Simulation summary

- PdS₂/MoTe₂ van der Waals heterostructure: r2SCAN+rVV10 with HSE06 band edges (remark: this method failed a lab check: barrier for holes) barrier height for holes going from the bottom layer to the top layer 1.08 eV
- HfSe3 on phosphorene: r2SCAN+rVV10 with HSE06 band edges (remark: this method failed a lab check: barrier for holes) barrier height for holes going from the bottom layer to the top layer 0.324 eV
- GeBi₂Te₄/HfNI van der Waals heterostructure: r2SCAN+rVV10 with HSE06 band edges (remark: this method failed a lab check: barrier for holes) barrier height for holes going from the bottom layer to the top layer 0.0813 eV